Simulation summary

BBaIr (Cmce); r²SCAN; total DOS at the Fermi energy calculated with SOC: 0.37 per eV per atom
La5Sb2Te2 (Cmce); r2SCAN+rVV10; total DOS at the Fermi energy calculated with SOC: 0.70 per eV per atom
Rh3Th7 (P63mc); r²SCAN; total DOS at the Fermi energy calculated with SOC: 1.06 per eV per atom
SbSe3Sn2 (Immm); r2SCAN+rVV10; total DOS at the Fermi energy calculated with SOC: 0.31 per eV per atom